r2SCAN+U run on BaNi4O8 (space group R-3m) finished: maximum on-site magnetic moment = 1.67 μB, saturation magnetisation μ_0M_s = 0.00 T, energy of the lowest non-ferromagnetic order relative to the ferromagnetic state = -2 meV per magnetic atom
r²SCAN run on intermetallic Rh3PtGa4 (space group I4/mmm) finished: formation energy from the elements = -0.65 eV/atom
r²SCAN run on La3YGe2 (space group Immm) finished: density of states at the Fermi level = 0.66 per eV per atom
r²SCAN run on Ba3SrZn8 (space group P3m1) finished: ε_2^inter(3 eV) = 12, ε_2^inter(5 eV) = 4.0
rSCAN run on intermetallic ZrZnCuIn (space group F-43m) finished: formation energy from the elements = -0.19 eV/atom
r²SCAN run on iridium gallium boride Ir2GaB2 (space group I4/mmm) (remark: elastically unstable) finished: C11 = 226 GPa, C12 = 297 GPa, C13 = 197 GPa, C33 = 448 GPa, C44 = 115 GPa, C66 = 89.1 GPa
r2SCAN+rVV10 with HSE06 band edges run on hexagonal Pd2Si(10-10)/cubic BeS(110) (remark: this method failed a lab check: a barrier's change between two metals on one substrate) finished: E_c − E_F at the interface = 1.87 eV, E_F − E_v at the interface = 2.21 eV
r2SCAN+rVV10 run on AgSbSe (space group Pnma) finished: modulus of elasticity in shear = 8 GPa, Young's modulus = 24 GPa